compound; symmetry; method; remark; result
rock-salt BeSe; -; DFT (r2SCAN); -; net magnetic moment 0.00 μB per formula unit
LuCoC (lutetium cobalt carbide); P42/mmc, tetragonal; DFT (r2SCAN); -; magnetic moment per formula unit 0.00 μB
Eu1 O7 P2 Rb1; R3m, rhombohedral; DFT (r2SCAN); the magnetic order is undecided; magnetic moment 6.00 μB per formula unit
Al2 O6 Te1; P321, trigonal; DFT (r2SCAN); -; net moment 0.00 μB/formula unit
Li2CaMn3O8 (lithium calcium manganese oxide); R-3m, rhombohedral; RPBE; another spin order may be lower; total magnetic moment per formula unit 9.00 μB
YFe2Ge2; I4/mmm; DFT-PBEsol; -; magnetic moment 1.29 μB/formula unit
Pd2AuAl intermetallic; P4/mmm, tetragonal; DFT (r2SCAN); -; net moment per formula unit 0.00 μB
PdNi2 intermetallic; Immm, orthorhombic; DFT-PBEsol; -; total magnetic moment 1.70 μB per formula unit
PdNi intermetallic; R-3m, rhombohedral; rSCAN; -; total spin moment 1.13 μB per formula unit
NaMn3O6; Cmmm; DFT (r2SCAN); -; total magnetic moment 0.00 μB per formula unit
GdYPt2Pb2; R3m; DFT-PBEsol; another spin order may be lower; total spin moment 7.46 μB per formula unit
Ru2VO5; P21/c; r2SCAN+U; the magnetic order is undecided; magnetic moment per formula unit 0.90 μB